First-principles data

We ran r2SCAN on Ga9Ni2Y3 [Immm] and found that its maximum ρλ over the transport axes is 35.3 ×10⁻¹⁶ Ω m².

When Ir3Te4Se2 [C2/m] is calculated with r2SCAN, the maximum ρλ over the transport axes is 94.0 ×10⁻¹⁶ Ω m².

We ran r2SCAN on Sc2Ru3Al2 [C2/m] and found that its maximum ρλ over the transport axes is 61.7 ×10⁻¹⁶ Ω m².

When Sc4MgS5 [I4/m] is calculated with r2SCAN, the maximum ρλ over the transport axes is 17.9 ×10⁻¹⁶ Ω m².

We ran r2SCAN on Sn3GaPt4La2 [P-4m2] and found that its maximum ρλ over the transport axes is 51.2 ×10⁻¹⁶ Ω m².

When ZnRuNiTa [I-4m2] is calculated with r2SCAN, the maximum ρλ over the transport axes is 68.0 ×10⁻¹⁶ Ω m².

We ran r2SCAN on Co4ScSb2 [P42/mnm] and found that its maximum ρλ over the transport axes is 50.3 ×10⁻¹⁶ Ω m² and its spin polarization of the current is 57 %.

We ran r2SCAN on Ca2GeN [Cmcm] and found that its maximum ρλ over the transport axes is 509 ×10⁻¹⁶ Ω m².

We ran r²SCAN+U on Pu4Cl5F4 [I4/m] and found that its maximum ρλ over the transport axes is 178 ×10⁻¹⁶ Ω m² and its spin polarization of the current is 100 %.

When CaMg4Sn2 [P42/mnm] is calculated with r2SCAN, the maximum ρλ over the transport axes is 32.7 ×10⁻¹⁶ Ω m².

We ran r2SCAN on PbPt5Si [P4/mmm] and found that its maximum ρλ over the transport axes is 40.8 ×10⁻¹⁶ Ω m².

We ran r2SCAN on HfSb [P63/mmc] and found that its maximum ρλ over the transport axes is 33.4 ×10⁻¹⁶ Ω m².

When In2CoLa6N [P-1] is calculated with r2SCAN, the maximum ρλ over the transport axes is 56.1 ×10⁻¹⁶ Ω m².

We ran r2SCAN on Pt4NbMg3 [P4/mmm] and found that its maximum ρλ over the transport axes is 12.7 ×10⁻¹⁶ Ω m².

We ran r2SCAN on LaYRu4 [R3m] and found that its maximum ρλ over the transport axes is 22.6 ×10⁻¹⁶ Ω m².

When Sn6Mg5 [C2/m] is calculated with r2SCAN, the maximum ρλ over the transport axes is 55.4 ×10⁻¹⁶ Ω m².

When Zn3CaFr2F12 [R-3m] is calculated with r2SCAN, the maximum ρλ over the transport axes is 443 ×10⁻¹⁶ Ω m² and the spin polarization of the current is -100 %.

We ran r2SCAN on InMg2Ba6 [Fmmm] and found that its maximum ρλ over the transport axes is 48.5 ×10⁻¹⁶ Ω m² and its spin polarization of the current is 5 %.

When Ag3Mg4 [R-3] is calculated with r2SCAN, the maximum ρλ over the transport axes is 11.4 ×10⁻¹⁶ Ω m².

We ran r2SCAN on CrFe2 [P-3m1] and found that its maximum ρλ over the transport axes is 8.79 ×10⁻¹⁶ Ω m² and its spin polarization of the current is 5 %.

We ran r2SCAN on YIr3B2 [P6/mmm] and found that its maximum ρλ over the transport axes is 25.0 ×10⁻¹⁶ Ω m².

We ran r²SCAN+rVV10 on Eu2NaTe3 [C2/c] and found that its maximum ρλ over the transport axes is 92.7 ×10⁻¹⁶ Ω m² and its spin polarization of the current is 100 %.

When KAmS2 [R-3m] is calculated with r²SCAN+rVV10, the maximum ρλ over the transport axes is 336 ×10⁻¹⁶ Ω m² and the spin polarization of the current is 100 %.

We ran r2SCAN on SnAu3Ca2 [Pmm2] and found that its maximum ρλ over the transport axes is 17.2 ×10⁻¹⁶ Ω m².

When Al2Pd4Ti3 [C2/m] is calculated with r2SCAN, the maximum ρλ over the transport axes is 35.8 ×10⁻¹⁶ Ω m².

We ran r2SCAN on SnIr4Sc3 [R-3m] and found that its maximum ρλ over the transport axes is 20.9 ×10⁻¹⁶ Ω m² and its spin polarization of the current is 92 %.

When Ni6V7 [R-3m] is calculated with r2SCAN, the maximum ρλ over the transport axes is 28.2 ×10⁻¹⁶ Ω m².

When Al6Ni [Cmcm] is calculated with r2SCAN, the maximum ρλ over the transport axes is 13.9 ×10⁻¹⁶ Ω m².

When Ni9LaSr2 [R-3m] is calculated with r2SCAN, the maximum ρλ over the transport axes is 24.0 ×10⁻¹⁶ Ω m² and the spin polarization of the current is -3 %.

When Ir3MgCa2Si4 [P-4m2] is calculated with r2SCAN, the maximum ρλ over the transport axes is 29.3 ×10⁻¹⁶ Ω m².

We ran r2SCAN on Ga3Zn4AuSr2 [P-4m2] and found that its maximum ρλ over the transport axes is 22.1 ×10⁻¹⁶ Ω m².

We ran r2SCAN on ScZr2Rh [P4mm] and found that its maximum ρλ over the transport axes is 18.2 ×10⁻¹⁶ Ω m² and its spin polarization of the current is 11 %.